First-principles data

We ran DFT-r2SCAN on BaAlSiH (space group P-3m1, no. 164) and found that its mass per unit volume is 3.75 g/cm³, its energy above the convex hull of competing phases is 11 meV per atom and its cohesion energy is 3.69 eV/atom.
We ran DFT-r2SCAN on CaMgScF7 (space group Imma) and found that its mass per unit volume is 2.85 g/cm³ and its cohesion energy is 5.44 eV/atom.